DFT results

With DFT-r2SCAN, we obtain for Au2HfCa (P4/mmm, no. 123) a bulk modulus of 92 GPa.
Calculations on Bi2MgBa (I4/mmm, no. 139) with r2SCAN+rVV10 yield a lowest of the three principal plasma energies of 0.24 eV, a second-highest principal plasma energy divided by the highest of 1, a solar-weighted absorptance of a planar surface of 54 % and a visible light transmittance of a film 10 nm thick of 52.7 %.
Calculations on the (10-10) surface plane of Sc2SiTe (R-3m, no. 166) (3.4 Å film) with DFT-HSE06 yield a near-Fermi-level density of states (DOS, window half-width ≈ 0.2 eV) of 0.249 states/eV per atom.
Calculations on the H interstitial (H_i) in Cd2Li3SbO6 (C2/m, no. 12) with the study of a defect in DD-RSH-CAM (with r2SCAN's lattice and size correction) yield a DD-RSH-CAM formation energy of H_i⁺ at the VBM referenced to H2 gas of -2.88 eV.